DFT results

r²SCAN+rVV10 gives a (100)-oriented Lu2HfS5 surface (C2/m, monoclinic) a surface ionization energy of 6.4 eV. HSE predicts that a (11-20)-oriented RbBrF2 surface (R-3m, rhombohedral) (d_slab = 9.1 Å) has a surface ionization energy of 7.0 eV. r²SCAN gives the (110) surface of Zn8TeSe7 (F-43m) (ending in Zn4TeSe3 over Zn4Se4, from the bulk band edges) a surface ionization energy of 5.8 eV. r²SCAN gives a (11-20)-oriented rhombohedral LaWN3 surface a surface ionization energy of 5.4 eV.